[r2SCAN and r2SCAN+rVV10] CdInSbTe (R3m, No. 160): electronic permittivity = 11.0, ionic permittivity = 2.68, refractive index = 3.31, birefringence = 0.142, reflectance below the gap = 0.287, electronic polarisability = 25.5 Å³ per formula unit